According to r2SCAN+U, rhombohedral AlCr2VO6 [R3, no. 146] (600 K) has a lattice thermal conductivity (κ_l) along [100] of 10 W m-1 K-1, a κ_L along b of 10 W m-1 K-1 and a κ_ph ∥ c of 12 W m-1 K-1. At the r2SCAN+U level, tetragonal BiFeO4 [I4_1md, no. 109] (300 K) shows a lattice thermal conductivity of 11 W m-1 K-1, a k_L (no isotope scattering) of 11 W m-1 K-1, a lattice thermal conductivity including grain-boundary scattering (100 nm grains) of 6.7 W m-1 K-1, a phonon thermal diffusivity D_ph of 4.2 mm²/s, an isochoric volumetric heat capacity of 2.68 MJ/(m³ K) and a heat-capacity-weighted anharmonic phonon linewidth as a percentage of frequency of 1.8. At the r2SCAN+U level, LaCrO3 [R-3c] (at 600 K) shows a lattice thermal conductivity of 2.0 W m-1 K-1, a k_L (no isotope scattering) of 2.0 W m-1 K-1, a lattice thermal conductivity including grain-boundary scattering (100 nm grains) of 2.0 W m-1 K-1, a phonon thermal diffusivity D_ph of 0.62 mm²/s, an isochoric volumetric heat capacity of 3.29 MJ/(m³ K) and a heat-capacity-weighted anharmonic phonon linewidth as a percentage of frequency of 6.1. According to r²SCAN, rhombohedral Gd2O3 [R-3c, no. 167] (300 K) has a lattice thermal conductivity of 9.7 W m-1 K-1, a k_L (no isotope scattering) of 9.8 W m-1 K-1, a lattice thermal conductivity including grain-boundary scattering (100 nm grains) of 5.3 W m-1 K-1, a phonon thermal diffusivity D_ph of 4.3 mm²/s, an isochoric volumetric heat capacity of 2.28 MJ/(m³ K) and a heat-capacity-weighted anharmonic phonon linewidth as a percentage of frequency of 2.1. Experimentally, Gd2O3 (Ia-3) has a thermal conductivity of 0.1 W/(cm K).